Compound & Method & Shortest distance across the interface [angstrom] & Interfacial dipole shift [eV] \\
\hline
cubic iron(100) on top of tetragonal Cu$_{2}$HgGeS$_{4}$(001) & r²SCAN+rVV10 & 2.31 & -0.99 \\